Computed values

Compound  Space group  Method  Result
Hg2CdZnS4  I-4  CAM-B3LYP  volume of the unit cell (16 atoms) 389.6 Å³
FeRhO3  Pna21  r²SCAN+U  cell volume 200.2 Å³; number of atoms in the cell 20
copper germanide (Cu3Ge)  I4/mmm  WC  unit cell volume (8 atoms) 99.16 Å³; volume per atom 12.39 Å³
SnPbGe4S2Te4  Cm  HSE06  volume of the conventional unit cell (24 atoms) 655.9 Å³; volume per atom 27.33 Å³